First-principles data

In₂AlGaS₄ (C2) by PET-OMat-S (machine-learned potential) → cell volume 421.3 Å³, number of formula units Z 2
NaCrSe₂ (R3̄m) by MACE-MPA-0 (machine-learned potential) → volume of the conventional unit cell (hexagonal axes, 12 atoms) 255.2 Å³
FrRbCuAgTe₂ (C2/m) by hybrid DFT (HSE06) → volume of the conventional unit cell (24 atoms) 850.0 Å³
TlMg₇RhSn₁₅O₄₀ (Pm) by DFT (r2SCAN) → unit cell volume (64 atoms) 839.7 Å³, volume per atom 13.12 Å³
Sr₄Ag₄AsPBi₂ (P3m1) by DFT (PBEsol) → unit cell volume 315.6 Å³, number of formula units Z 1, volume per atom 26.30 Å³
AlGaO₃ (R3c) by MACE-MPA-0 (machine-learned potential) → unit cell volume (hexagonal axes) 279.4 Å³, number of formula units Z 6
spinel ZnGa₂O₄ by DFT (PBEsol) → cell volume (Z = 8) 582.6 Å³
BeMnS₂ (I4̄2d) by SevenNet-0 (machine-learned potential) → unit cell volume 282.4 Å³, number of atoms in the cell 16, volume per atom 17.65 Å³
ScInSb₂Te₆ (R3m) by rVV10 → cell volume V (hexagonal axes) 988.7 Å³, number of formula units Z 3
ZrTa3Si4Te4 (I4mm) by r2SCAN+D3(BJ) → cell volume (Z = 2) 509.2 Å³
InCdTiCl₆ (P312) by hybrid DFT (HSE06) → unit-cell volume 269.8 Å³, number of formula units Z 1
YAlIn₂ (P4/mmm) by DFT (PBE) → cell volume V (4 atoms) 93.01 Å³, volume per atom 23.25 Å³